Pb3Ge5 [#6]
functional: DFT (PBEsol)
cell volume: 465.9 Å³
number of formula units Z: 2

AuBe5-type ZrNi5 [F-43m]
functional: r2SCAN meta-GGA
unit-cell volume: 293.5 Å³
number of formula units Z: 4

BeZn3Te4 [#215]
functional: TM
volume of the conventional unit cell (Z = 1): 210.0 Å³
volume per atom: 26.24 Å³

GaAl2BP4 [Amm2]
functional: DFT-LDA
unit cell volume: 281.9 Å³
number of atoms in the cell: 16

SrCaNiZn [R3m]
functional: AM05
unit cell volume (hexagonal axes, Z = 3): 328.2 Å³

Sr4NF5 [Immm]
functional: r2SCAN meta-GGA
unit cell volume (Z = 2): 365.8 Å³

Ce2O2Cl5 [#65]
functional: DFT (PBEsol)
conventional cell volume (Z = 2): 469.9 Å³
volume per atom: 26.11 Å³

TaPt [#51]
functional: SevenNet-0 (machine-learned potential)
cell volume V: 66.16 Å³
number of atoms in the cell: 4

MgScIr4 [#216]
functional: optB88-vdW
volume of the unit cell: 402.4 Å³
number of formula units Z: 4

RbAsTe2 [P4/mbm]
functional: PET-MAD-S 1.6 (machine-learned potential)
cell volume (8 atoms): 294.0 Å³

Li2ZrO3 [#15]
functional: PET-OMAD-S (machine-learned potential)
unit cell volume: 285.4 Å³
number of formula units Z: 4

Cd2Sn2AsSb3 [#5]
functional: vdW-DF2
volume of the conventional unit cell: 604.4 Å³
number of formula units Z: 2
volume per atom: 37.78 Å³

Y2Zn3Si [#191]
functional: r2SCAN+rVV10
volume of the unit cell: 234.1 Å³
number of atoms in the cell: 12

SiGe [#115]
functional: DFT-LDA
unit cell volume: 167.5 Å³
number of formula units Z: 4

NaInSe2 [#122]
functional: PET-OMat-S (machine-learned potential)
unit cell volume (Z = 4): 507.9 Å³

Ba3AsOCl [P21/m]
functional: r2SCAN+rVV10
cell volume: 379.4 Å³
number of atoms in the cell: 12